Simulation summary

MACE-MPA-0 (machine-learned potential) predicts that Ni2Ge (P-62m, #189) (remark: doubtful: it relaxed to a cell whose proportions differ from the given one's by over 8%) has a unit cell volume of 107.4 Å³ and a number of formula units Z of 3.
r2SCAN meta-GGA gives D019 Co3Pt (P63/mmc) a unit cell volume of 96.00 Å³ and a number of formula units Z of 2.
r2SCAN meta-GGA predicts that InAl5N6 (Cm, #8) has a cell volume V (24 atoms) of 268.3 Å³.
r2SCAN+rVV10 gives RbKSe2 (P-62m, #189) a volume of the conventional unit cell (12 atoms) of 433.7 Å³.
r2SCAN+rVV10 gives BaSeS3 (P2_1/m, #11) a volume of the unit cell of 267.0 Å³ and a number of formula units Z of 2.
DFT (PBE) gives GeSi7C7Sn (P3m1, #156) a conventional cell volume (Z = 1) of 195.3 Å³.
MACE-MPA-0 (machine-learned potential) predicts that CoNiSi2 (P2_1, #4) has a unit cell volume of 87.36 Å³ and a number of formula units Z of 2.
DFT (PBEsol) gives thortveitite-type In2Si2O7 a unit cell volume of 265.2 Å³ and a number of atoms in the cell of 22.
HSE06 hybrid DFT gives Ba2ZnF6 (I4/mmm) a unit cell volume (18 atoms) of 277.4 Å³.
r2SCAN meta-GGA predicts that Ni7B2C (Cmc2_1, #36) has a cell volume (Z = 4) of 356.8 Å³.
r2SCAN+rVV10 predicts that KS6 (C2, #5) has a volume of the unit cell of 769.7 Å³, a number of atoms in the cell of 28 and a volume per atom of 27.49 Å³.
r2SCAN+rVV10 gives Co2FeAl (I4/mmm) a volume of the unit cell of 89.90 Å³, a number of atoms in the cell of 8 and a volume per atom of 11.24 Å³.
DFT (PBEsol) predicts that Ag2InGaSe2Te2 (C2, #5) has a volume of the conventional unit cell (16 atoms) of 455.9 Å³.
r2SCAN meta-GGA predicts that SrCaAl4O8 (Imm2, #44) has a unit cell volume of 355.6 Å³ and a number of formula units Z of 2.
r2SCAN+rVV10 predicts that K2BaTe2 (Pnma, #62) has a conventional cell volume (Z = 4) of 853.0 Å³.
DFT (PBEsol) predicts that NaIF (I4/mmm, #139) has a unit-cell volume (12 atoms) of 283.0 Å³.
DFT (PBE) gives Tl2ZnI4 (P2_1, #4) a volume of the unit cell of 604.1 Å³ and a number of formula units Z of 2.
HSE06+D3 gives Cu2GeTe2S (Cmc2_1, #36) a cell volume V (Z = 4) of 546.2 Å³ and a volume per atom of 22.76 Å³.
r2SCAN meta-GGA predicts that La3OsIr2Ga3 (P-62m, #189) has a cell volume of 188.9 Å³ and a number of formula units Z of 1.
DFT (PBE) predicts that WRh (P4/mmm, #123) has a cell volume of 29.86 Å³ and a number of formula units Z of 1.
DFT (PBE) predicts that NaGe2N3 (Cmc21) has a volume of the conventional unit cell (24 atoms) of 302.4 Å³.
EAM (force field) predicts that CoNiAl2 (P2_1, #4) has a conventional cell volume of 93.67 Å³ and a number of formula units Z of 2.
PET-OMat-S (machine-learned potential) gives Pd4Ni4Si3Ge (I4mm) a volume of the conventional unit cell of 314.1 Å³ and a number of atoms in the cell of 24.
DFT (PBEsol) gives pyrargyrite Ag3SbS3 (R3c, #161) a cell volume (hexagonal axes, Z = 6) of 893.1 Å³.